Simulation summary

Ru₅Rh₃ (I4̄m2) | r²SCAN | cell volume V: 218.3 Å³ | number of formula units Z: 2
AlRe₄W (F4̄3m) | vdW-DF-cx | unit cell volume (Z = 4): 377.0 Å³